* NaCuV2O6 [R3]: DFT-r2SCAN conventional cell volume (hexagonal axes) 309.3 Å³, number of formula units Z 3
* GeSi6C [P3m1]: PET-MAD-S 1.6 (machine-learned potential) conventional cell volume (8 atoms) 143.3 Å³
* trigonal iridium ditelluride: optB86b-vdW conventional cell volume (3 atoms) 73.53 Å³
* CdZnO2 [P3m1, No. 156]: DFT-PBE conventional cell volume (4 atoms) 58.78 Å³, volume per atom 14.69 Å³
* Ce2Co3Si [P63/mmc, No. 194]: DFT-PBE conventional cell volume 184.3 Å³, number of atoms in the cell 12
* NbVC [P3m1]: vdW-DF-C09 conventional cell volume 36.99 Å³, number of atoms in the cell 3
* K2LiAgF6 [Fm-3m, No. 225]: DFT-r2SCAN conventional cell volume 543.6 Å³, number of atoms in the cell 40
* ZrTiSbAs [P-6m2]: DFT-r2SCAN conventional cell volume 166.0 Å³, number of formula units Z 2, volume per atom 20.75 Å³
* Ba2Mg2BiAsH2 [P21/m, No. 11]: WC conventional cell volume (16 atoms) 384.7 Å³
* HgGa2Se2Te2 [C2]: DFT-PBEsol conventional cell volume 398.6 Å³, number of formula units Z 2
* ScGaN2 [Pmmn]: MS2 conventional cell volume (8 atoms) 83.64 Å³, volume per atom 10.46 Å³
* ZrWMo [Imma, No. 74]: PW91 conventional cell volume 222.3 Å³, number of atoms in the cell 12, volume per atom 18.52 Å³
* Sr3AuSi2 [Pnma, No. 62]: DFT-r2SCAN conventional cell volume 711.4 Å³, number of formula units Z 4, volume per atom 29.64 Å³
* Fe2Pd8Al [C2/m, No. 12]: MACE-MPA-0 (machine-learned potential) conventional cell volume 325.2 Å³, number of atoms in the cell 22, volume per atom 14.78 Å³
* K3O(NO2) [I4cm, No. 108]: DFT-r2SCAN conventional cell volume 531.2 Å³, number of formula units Z 4
* CdHgS2 [P3m1, No. 156]: DFT (LDA) conventional cell volume (4 atoms) 96.87 Å³
* HfNbC2 [R3m, No. 160]: DFT-r2SCAN conventional cell volume (hexagonal axes) 145.5 Å³, number of atoms in the cell 12
* C40 tantalum digermanide: DFT-PBEsol conventional cell volume (Z = 3) 142.6 Å³
* GaB2N2P [P3m1, No. 156]: DFT-PBE conventional cell volume (6 atoms) 59.82 Å³, volume per atom 9.970 Å³
* YGa3O6 [R3]: r²SCAN+D3(BJ)-ATM conventional cell volume (hexagonal axes, 30 atoms) 317.0 Å³
* SnSi3C4 [Amm2, No. 38]: DFT-r2SCAN conventional cell volume 187.2 Å³, number of formula units Z 2, volume per atom 11.70 Å³
* SrScO(BO3) [Pnma]: DFT-HSE06 conventional cell volume (28 atoms) 350.6 Å³
* cadmium antimonide [Immm, No. 71]: DFT-r2SCAN conventional cell volume (4 atoms) 102.8 Å³, volume per atom 25.71 Å³
* V3MoRu2 [P4/mmm, No. 123]: PET-OMAD-S (machine-learned potential) conventional cell volume 80.34 Å³, number of atoms in the cell 6, volume per atom 13.39 Å³
* AgAsO3 [C2/m, No. 12]: HISS+SOC conventional cell volume 240.4 Å³, number of atoms in the cell 20
* PtNi3Ge2Si2 [Pm, No. 6]: DFT-PBEsol conventional cell volume 106.2 Å³, number of formula units Z 1
* NaPb2BiS4 [P4/nmm, No. 129]: r²SCAN+rVV10 conventional cell volume (16 atoms) 401.3 Å³, volume per atom 25.08 Å³
* RbThAgPo3 [Cmcm]: r²SCAN+rVV10 conventional cell volume 886.3 Å³, number of atoms in the cell 24, volume per atom 36.93 Å³
* Pd2GaSi [P21/m, No. 11]: DFT-r2SCAN conventional cell volume (Z = 2) 121.1 Å³, volume per atom 15.14 Å³
* Nb3Se5Cl7 [P21/m, No. 11]: revTPSS (remark: it relaxed far from the starting structure) conventional cell volume 945.0 Å³, number of formula units Z 2
* CdSnZn2Te4 [C2/m, No. 12]: DFT-PBEsol conventional cell volume (Z = 2) 408.9 Å³
* Ni2PO5 [I41/amd, No. 141]: PBE+U conventional cell volume (32 atoms) 346.9 Å³